Simulation summary

Crystal	Space group	Method	Remark	Excess enthalpy over a mechanical mixture of Fm-3m AgBr and Fm-3m KBr [meV/atom]
K3AgBr4	Pm-3m	DFT (LDA)	doubtful: it includes the strain energy of another functional's geometry	76.64